Simulation summary

trigonal Al₂Ga₂NP₃ (P3m1); SevenNet-l3i5+D3(BJ) (machine-learned potential); ΔE_f -0.43 eV/atom
rhombohedral As₅Ga₄In (R3m); DFT-PBEsol; ΔE_f -0.27 eV/atom
Sn2SeTe (R-3m); PET-OMAD-S (machine-learned potential); ΔE_f -0.37 eV/atom
monoclinic Au₂La₃Ni₂ (C2/m); AM05 (remark: doubtful: it includes the strain energy of another functional's geometry); ΔE_f -0.51 eV/atom